DFT results

[r2SCAN+rVV10] Tl4GeSiSe6 (space group P1, no. 1): effective electron mass at 7° to the [01−1] direction = 0.37 mₑ, effective electron mass at 25° to the [1−1−1] direction = 0.63 mₑ, effective electron mass at 9° to the [111] direction = 0.90 mₑ
[DFT-r2SCAN] Cu3TaNbO8 (space group P1, no. 1): conduction-band effective mass 24° off the bc-plane normal = 1.7 mₑ, m_e* at 27° from the (010) plane normal = 3.2 mₑ, effective electron mass at 12° to the [101] direction = 37 mₑ
[r2SCAN+rVV10] BOF (space group Cm, no. 8): b-axis electron effective mass = 0.56 mₑ, c-axis electron effective mass = 5.8 mₑ, electron effective mass perpendicular to the bc plane = 41 mₑ
[r2SCAN+rVV10] Na2CuBr4 (space group C2/m, no. 12): b-axis electron effective mass = 6.2 mₑ, conduction-band effective mass 8° off the bc-plane normal = 9.0 mₑ